Calculated properties

Tl2Ti4O9 (space group C2/m, #12) was studied in r²SCAN, where its electron polaron level depth (E_CBM − ε_pol) equals 1.11 eV, its self-trapping energy EST for electrons equals 0.39 eV and its depth of the small electron polaron state localised on titanium equals 1.11 eV.